Crystal & Symmetry & Functional & Remark & Result \\
\hline
TaRe3S4Te4 & R3m & LDA & - & cell volume (hexagonal axes, Z = 3) 757.6 Å³ \\
CaAgAuIn & F-43m, #216 & optB88-vdW & - & cell volume (Z = 4) 347.2 Å³; volume per atom 21.70 Å³ \\
MoSSe & P-6m2, #187 & GFN1-xTB (tight binding) & doubtful: it relaxed to a cell whose proportions differ from the given one's by over 8% & cell volume 113.9 Å³; number of formula units Z 2 \\
Pt$_2$Co$_2$Cu$_{11}$Ni & I4/mmm, #139 & EAM (force field) & - & cell volume (Z = 2) 371.5 Å³; volume per atom 11.61 Å³ \\